Compound, Symmetry, Theory, Remark, Total magnetic moment [μB per formula unit]
Mo12CoIr3, Fm-3, DFT-PBEsol, another spin order may be lower, 1.97
Lu2Cu2O5, Pna21, DFT-r2SCAN, -, 0.00
Mn4Ni4BiSb3, P-43m, DFT-r2SCAN, another spin order may be lower, 16.27
MgNiTi2O6, R3, DFT-PBEsol, other calculations of this phase find no net moment, 2.0